Calculated properties

Q: What does PBEsol+DMFT give for Fe4PdPtB4 [P4/m]?
A: The Sommerfeld coefficient γ is 123.1 mJ/(mol K²).

Q: What does PBEsol+DMFT give for Zr4RuCu [Cmmm] (ε_biax = -0.5% in the (100) plane)?
A: The Sommerfeld coefficient γ is 8.436 mJ/(mol K²).

Q: What does PBEsol+DMFT give for Ti3AuIn2 [P4/mmm] (at the lattice parameters of Sc3AuIn2)?
A: The Sommerfeld coefficient γ is 28.710 mJ/(mol K²).

Task: estimate the PBEsol+DMFT result for the (001) surface of MoAl2 [Cmcm] (5.5 Å film).
Answer: Sommerfeld coefficient γ 9.975 mJ/(mol K²)

Q: What does PBEsol+DMFT give for ZrFe4Si2 [P4_2/mnm]?
A: The Sommerfeld coefficient γ is 37.002 mJ/(mol K²).

Q: What does PBEsol+DMFT give for C10H12Br2CuN4O2 [P-1] (at 2 GPa)?
A: The Sommerfeld coefficient γ is 17.86 mJ/(mol K²).

Task: estimate the PBEsol+DMFT result for a (001) surface slab of RuFeIr3 (about 10 Å thick, orientation given in the ordered crystal's axes, with palladium in place of the outermost iridium).
Answer: Sommerfeld coefficient γ 25.815 mJ/(mol K²)

Task: estimate the PBEsol+DMFT result for AgFeP [P4/nmm] (at 1.5 GPa).
Answer: Sommerfeld coefficient γ 2.658 mJ/(mol K²)

Task: estimate the PBEsol+DMFT result for a (001) slab of Ba2MoO4 [I4/mmm] (film 20.2 angstroms in thickness).
Answer: Sommerfeld coefficient γ 16.744 mJ/(mol K²)

Q: What does PBEsol+DMFT give for PdZnO2 [R-3m] (under +5.4% shear between [1-100] and [0001])?
A: The Sommerfeld coefficient γ is 6.808 mJ/(mol K²).

Task: estimate the PBEsol+DMFT result for perovskite Ti3AlN.
Answer: Sommerfeld coefficient γ 12.220 mJ/(mol K²)

Q: What does PBEsol+DMFT give for LaTiO3 [C2/m]?
A: The Sommerfeld coefficient γ is 3.945 mJ/(mol K²).

Task: estimate the PBEsol+DMFT result for CoRh6Ni [I4/mmm].
Answer: Sommerfeld coefficient γ 59.312 mJ/(mol K²)

Q: What does PBEsol+DMFT give for Nb7In [Cmmm] (at 3 GPa)?
A: The Sommerfeld coefficient γ is 14.960 mJ/(mol K²).

Task: estimate the PBEsol+DMFT result for Y4Co3Zn [Pmm2] (ε_biax = +0.5% in the (010) plane).
Answer: Sommerfeld coefficient γ 38.960 mJ/(mol K²)

Task: estimate the PBEsol+DMFT result for CdSr2RhO5 [Immm].
Answer: Sommerfeld coefficient γ 6.390 mJ/(mol K²)

Q: What does PBEsol+DMFT give for Mn3FeAl2B4 [Cm]?
A: The Sommerfeld coefficient γ is 60.45 mJ/(mol K²).

Q: What does PBEsol+DMFT give for NbPt3 [I4/mmm]?
A: The Sommerfeld coefficient γ is 5.360 mJ/(mol K²).

Task: estimate the PBEsol+DMFT result for a (001) surface slab of Ta4Au (roughly 11 Å in thickness, a {110} face of the cubic parent, outermost tantalum substituted with niobium).
Answer: Sommerfeld coefficient γ 10.070 mJ/(mol K²)

Q: What does PBEsol+DMFT give for CoAuInSb [P2/m]?
A: The Sommerfeld coefficient γ is 7.404 mJ/(mol K²).

Task: estimate the PBEsol+DMFT result for TaNbZn6 [P4/mmm].
Answer: Sommerfeld coefficient γ 6.368 mJ/(mol K²)

Task: estimate the PBEsol+DMFT result for SrRuIrGa2 [I-4m2].
Answer: Sommerfeld coefficient γ 8.790 mJ/(mol K²)

Q: What does PBEsol+DMFT give for Ta4Mn [P-1]?
A: The Sommerfeld coefficient γ is 10.510 mJ/(mol K²).

Q: What does PBEsol+DMFT give for NbO2 [Pa-3]?
A: The Sommerfeld coefficient γ is 9.714 mJ/(mol K²).

Q: What does PBEsol+DMFT give for MnMoP2 [P6_3/mmc]?
A: The Sommerfeld coefficient γ is 33.940 mJ/(mol K²).

Task: estimate the PBEsol+DMFT result for a (100) slab of LaFeSi3 [I4mm] (film 4.1 angstroms in thickness).
Answer: Sommerfeld coefficient γ 39.730 mJ/(mol K²)

Q: What does PBEsol+DMFT give for Zr3Au6Fe2Co [C2/m]?
A: The Sommerfeld coefficient γ is 13.91 mJ/(mol K²).

Q: What does PBEsol+DMFT give for TiRhZn [P4mm]?
A: The Sommerfeld coefficient γ is 4.473 mJ/(mol K²).

Task: estimate the PBEsol+DMFT result for ZrTaCoSi2 [I-4m2].
Answer: Sommerfeld coefficient γ 25.430 mJ/(mol K²)

Task: estimate the PBEsol+DMFT result for Ba2SrRuSe6 [I4/m].
Answer: Sommerfeld coefficient γ 29.04 mJ/(mol K²)

Q: What does PBEsol+DMFT give for TiMoIr3Co3 [P-4m2]?
A: The Sommerfeld coefficient γ is 15.328 mJ/(mol K²).

Task: estimate the PBEsol+DMFT result for ZrCoGe2 [P4/nmm].
Answer: Sommerfeld coefficient γ 6.084 mJ/(mol K²)